{"formula": "Sc3TiRu4 intermetallic", "sg": "P4/mmm", "xc": "r2SCAN meta-GGA", "reflectance (450 nm) [%]": 48, "reflectance (550 nm) [%]": 48, "reflectance (633 nm) [%]": 47, "reflectance (650 nm) [%]": 46}
{"formula": "calcium aluminum germanide (Ca2AlGe2)", "sg": "C2/m", "xc": "r2SCAN meta-GGA", "elastic constant (C44) [GPa]": 26.5, "elastic constant (C55) [GPa]": 41.7, "elastic constant (C66) [GPa]": 25.1, "elastic constant (C15) [GPa]": -0.7, "elastic constant (C25) [GPa]": 3.1, "elastic constant (C35) [GPa]": -5.8}